First-principles data

NbSnO3 (#13) / r²SCAN+rVV10 / unit cell volume 1154 Å³ / number of atoms in the cell 80 / volume per atom 14.43 Å³
PtNiBa2S6 (#156) / DFT (PBEsol) / unit cell volume (Z = 1) 216.4 Å³
Ga3BNSb3 (#8) / HSE06 hybrid DFT / unit cell volume 347.8 Å³ / number of atoms in the cell 16
Nb2PdS6 (#12) / r²SCAN+D3(BJ) / unit cell volume 346.7 Å³ / number of atoms in the cell 18